{"formula": "orthorhombic YFe2SiC", "sg": "Cmcm, orthorhombic", "xc": "r2SCAN", "hull distance [meV/atom]": 0.0, "cohesive energy [eV atom⁻¹]": 5.59, "electronic density of states at the Fermi level N(E_F) [per eV per atom]": 0.35, "unrenormalised electronic heat capacity coefficient [mJ/(mol K²)]": 4.10, "density [g cm⁻³]": 5.89}
{"formula": "cubic Cs2PbZnF6", "sg": "Fm-3m, cubic", "xc": "a learned potential, quasi-harmonic to first order, at constant pressure, on a structure that the potential relaxed and DFT didn't", "MLIP-predicted specific heat at constant pressure at 300 K [J/(mol K)]": 238}
{"formula": "trigonal NiSn2F6", "sg": "P-3, trigonal", "xc": "r2SCAN+U+rVV10", "lattice vibrational entropy at 50 K [J/(mol K)]": 34.2, "lattice vibrational entropy at 100 K [J/(mol K)]": 91.8, "lattice vibrational entropy at 200 K [J/(mol K)]": 195.3, "lattice vibrational entropy at 298 K [J/(mol K)]": 271.8, "lattice vibrational entropy at 600 K [J/(mol K)]": 419.4, "lattice vibrational entropy at 1000 K [J/(mol K)]": 531.9}
{"formula": "orthorhombic Tb2FeC4", "sg": "Ibam, orthorhombic", "xc": "r2SCAN", "lattice vibrational entropy at 50 K [J/(mol K)]": 11.2, "lattice vibrational entropy at 100 K [J/(mol K)]": 38.5, "lattice vibrational entropy at 200 K [J/(mol K)]": 92.4, "lattice vibrational entropy at 298 K [J/(mol K)]": 137.2, "lattice vibrational entropy at 600 K [J/(mol K)]": 236.6, "lattice vibrational entropy at 1000 K [J/(mol K)]": 319.2}
{"formula": "Sc11Os4", "sg": "Fm-3m", "xc": "r2SCAN", "hull distance [meV/atom]": 0.0, "cohesive energy [eV atom⁻¹]": 5.51, "electronic density of states at the Fermi level N(E_F) [per eV per atom]": 0.47, "unrenormalised electronic heat capacity coefficient [mJ/(mol K²)]": 16.8, "density [g cm⁻³]": 7.04, "formation enthalpy with spin-orbit coupling [eV atom⁻¹]": -0.387}
{"formula": "Mg8AgZn2", "sg": "Immm", "xc": "r2SCAN", "hull distance [meV/atom]": 35, "cohesive energy [eV atom⁻¹]": 1.83, "electronic density of states at the Fermi level N(E_F) [per eV per atom]": 0.30, "unrenormalised electronic heat capacity coefficient [mJ/(mol K²)]": 7.7, "density [g cm⁻³]": 3.29}
{"formula": "Ni6Au2NS", "sg": "R-3m", "xc": "r2SCAN", "hull distance [meV/atom]": 74, "cohesive energy [eV atom⁻¹]": 4.31, "electronic density of states at the Fermi level N(E_F) [per eV per atom]": 0.71, "unrenormalised electronic heat capacity coefficient [mJ/(mol K²)]": 16.8, "density [g cm⁻³]": 10.76, "formation enthalpy with spin-orbit coupling [eV atom⁻¹]": -0.057}
{"formula": "rhombohedral Sr2Rh3Cu", "sg": "R-3m, rhombohedral", "xc": "r2SCAN", "hull distance [meV/atom]": 0.0, "cohesive energy [eV atom⁻¹]": 4.22, "electronic density of states at the Fermi level N(E_F) [per eV per atom]": 0.60, "unrenormalised electronic heat capacity coefficient [mJ/(mol K²)]": 8.52, "density [g cm⁻³]": 8.07}
{"formula": "tetragonal ThCo2Si2", "sg": "I4/mmm, tetragonal", "case": "double counting: fixed, bands: r2scan, kelvin: 600", "xc": "r2SCAN+DMFT at 600 K with a fixed double counting", "share of the density of states projected onto magnetic ions at the poorer gap edge in dynamical mean-field theory (0 if there is no gap or a wide band sets it) [%]": 0.00, "electronic heat capacity coefficient by DMFT [mJ/(mol K²)]": 25.5}
{"formula": "cubic HfZrFeCo", "sg": "F-43m, cubic", "xc": "r2SCAN", "hull distance [meV/atom]": 53, "cohesive energy [eV atom⁻¹]": 5.59, "electronic density of states at the Fermi level N(E_F) [per eV per atom]": 0.45, "unrenormalised electronic heat capacity coefficient [mJ/(mol K²)]": 4.28, "density [g cm⁻³]": 9.97, "formation enthalpy with spin-orbit coupling [eV atom⁻¹]": -0.235}
{"formula": "monoclinic MnRhIr3", "sg": "Cm, monoclinic", "xc": "r2SCAN", "hull distance [meV/atom]": 20, "cohesive energy [eV atom⁻¹]": 6.20, "electronic density of states at the Fermi level N(E_F) [per eV per atom]": 0.84, "unrenormalised electronic heat capacity coefficient [mJ/(mol K²)]": 9.85, "density [g cm⁻³]": 17.49, "formation enthalpy with spin-orbit coupling [eV atom⁻¹]": -0.195}
{"formula": "trigonal V2Sn3SSe9", "sg": "P3m1, trigonal", "case": "lattice fixed to that of Ta2Sn3SSe9", "xc": "PBEsol+DMFT", "Sommerfeld parameter γ [mJ/(mol K²)]": 75.58}
{"formula": "monoclinic La6SbTe3S2", "sg": "C2/m, monoclinic", "xc": "r2SCAN+rVV10", "hull distance [meV/atom]": 33, "cohesive energy [eV atom⁻¹]": 5.47, "electronic density of states at the Fermi level N(E_F) [per eV per atom]": 0.48, "unrenormalised electronic heat capacity coefficient [mJ/(mol K²)]": 13.4, "density [g cm⁻³]": 6.26, "formation enthalpy with spin-orbit coupling [eV atom⁻¹]": -1.979}
{"formula": "cubic ScCo3C", "sg": "Pm-3m, cubic", "xc": "r2SCAN", "hull distance [meV/atom]": 84, "cohesive energy [eV atom⁻¹]": 5.34, "electronic density of states at the Fermi level N(E_F) [per eV per atom]": 0.45, "unrenormalised electronic heat capacity coefficient [mJ/(mol K²)]": 5.30, "density [g cm⁻³]": 6.90}
{"formula": "tetragonal MnPd2Pt9", "sg": "P4/mmm, tetragonal", "xc": "r2SCAN", "hull distance [meV/atom]": 0.0, "cohesive energy [eV atom⁻¹]": 5.41, "electronic density of states at the Fermi level N(E_F) [per eV per atom]": 1.32, "unrenormalised electronic heat capacity coefficient [mJ/(mol K²)]": 37.3, "density [g cm⁻³]": 18.55, "formation enthalpy with spin-orbit coupling [eV atom⁻¹]": -0.192}
{"formula": "tetragonal BaRhPtIn2(100) surface", "sg": "P4/nmm, tetragonal", "case": "slab thickness = 4.6 Å", "xc": "PBEsol+DMFT", "Sommerfeld parameter γ [mJ/(mol K²)]": 8.055}
{"formula": "cubic Sr2TiAlO6", "sg": "Fm-3m, cubic", "xc": "r2SCAN", "min. optical phonon freq. at Γ (imag. as negative) [cm⁻¹]": 154.1, "linear CTE α_avg (300 K) [×10⁻⁶ K⁻¹]": 9.046, "mean Gruneisen parameter ⟨γ⟩ (300 K)": 1.667, "heat capacity C_p at 300 K [J/(mol K)]": 202.8, "entropy at 298.15 K [J/(mol K)]": 194.8}
{"formula": "monoclinic Y3Pd4Ge6", "sg": "P21/m, monoclinic", "xc": "r2SCAN", "hull distance [meV/atom]": 33, "cohesive energy [eV atom⁻¹]": 4.79, "electronic density of states at the Fermi level N(E_F) [per eV per atom]": 0.34, "unrenormalised electronic heat capacity coefficient [mJ/(mol K²)]": 10.5, "density [g cm⁻³]": 7.60}
{"formula": "monoclinic MnCo3B4", "sg": "Pm, monoclinic", "xc": "r2SCAN+DMFT at 600 K with a fixed double counting", "share of the density of states projected onto magnetic ions at the poorer gap edge in dynamical mean-field theory (0 if there is no gap or a wide band sets it) [%]": 0.00, "electronic heat capacity coefficient by DMFT [mJ/(mol K²)]": 21.6}
{"formula": "tetragonal La2Cu2S5", "sg": "P42/m, tetragonal", "xc": "PBEsol+DMFT", "Sommerfeld parameter γ [mJ/(mol K²)]": 9.441}
{"formula": "hexagonal Rh6Sn3B2Bi2", "sg": "P-62m, hexagonal", "xc": "r2SCAN", "hull distance [meV/atom]": 34, "cohesive energy [eV atom⁻¹]": 4.95, "electronic density of states at the Fermi level N(E_F) [per eV per atom]": 0.40, "unrenormalised electronic heat capacity coefficient [mJ/(mol K²)]": 12.2, "density [g cm⁻³]": 10.71, "formation enthalpy with spin-orbit coupling [eV atom⁻¹]": -0.360}
{"formula": "orthorhombic ordered Mg0.8Zn0.2Se", "sg": "Cmc21, orthorhombic", "xc": "r2SCAN, quasi-harmonic to first order, at constant pressure, with the electrons' part, if any", "C_p(300 K) from r2SCAN [J/(mol K)]": 46.4}
{"formula": "PtAlO2", "sg": "P63/mmc", "xc": "r2SCAN", "hull distance [meV/atom]": 0.0, "cohesive energy [eV atom⁻¹]": 5.94, "electronic density of states at the Fermi level N(E_F) [per eV per atom]": 0.12, "unrenormalised electronic heat capacity coefficient [mJ/(mol K²)]": 1.16, "density [g cm⁻³]": 10.17, "formation enthalpy with spin-orbit coupling [eV atom⁻¹]": -2.195}
{"formula": "tetragonal Cu4SiP8", "sg": "I41/a, tetragonal", "xc": "r2SCAN", "V(300 K) [Å3/atom]": 16.49, "ρ(300 K) [g cm⁻³]": 4.11, "bulk modulus without zero-point or thermal effects [GPa]": 96, "bulk modulus of elasticity at 0 K [GPa]": 93, "bulk modulus of elasticity at 300 K [GPa]": 89, "heat capacity C_p at 300 K [J/(mol K)]": 282}